Computed values

formula, space group, theory, result
TlC6OF5, P-1, r2SCAN+rVV10, "2p-projected electron count per O site in the occupied bands 4.7; oxygen 2p band centre (filled states only, valence band top at zero) -3.69 eV; 2p-projected electron count per F site in the occupied bands 5.2; fluorine 2p band centre (filled states only, valence band top at zero) -6.87 eV"
trigonal SiO2 (01-11)/tetragonal AgTaF6 (102) interface, -, r2SCAN+rVV10, minimum atom–atom distance between film and substrate 1.58 Å